DFT results

[r2SCAN] NpPu2As2N2 (space group C2/m): M_tot per f.u. = 11.00 μB
[r2SCAN] MnTiAs (space group P-62m, no. 189) (remark: doubtful): M_tot per f.u. = 2.29 μB
[r2SCAN+rVV10] silver(I) hexafluorophosphate (AgPF6) (space group Fm-3m, no. 225): M_tot per f.u. = 0.00 μB
[PBE] Ni3Hf2Ge (space group P6_3/mmc, no. 194): M_tot per f.u. = 0.00 μB
[HSE06] Mo8YLa15O48 (space group Cm, no. 8): M_tot per f.u. = 0.00 μB
[HSE06] ZnMoBa2N (space group P4/mmm, no. 123) (remark: another spin order may be lower): M_tot per f.u. = 2.13 μB
[PW91] antiperovskite Co3MgC (space group Pm-3m, no. 221) (remark: other calculations of this phase find no net moment): M_tot per f.u. = 1.07 μB
[PBEsol] MnBaSb2 (space group I4/mmm, no. 139) (remark: not the ground state): M_tot per f.u. = 4.21 μB
[HSE06+D3] HfCu4S4 (space group P-42m, no. 111): M_tot per f.u. = 0.00 μB
[r2SCAN+rVV10] TlSeCl (space group P2): M_tot per f.u. = 0.00 μB
[PBE] InK2IO6 (space group R3, no. 146): M_tot per f.u. = 0.00 μB
[r2SCAN] RuMoTi4B4 (space group P4/m, no. 83): M_tot per f.u. = 0.00 μB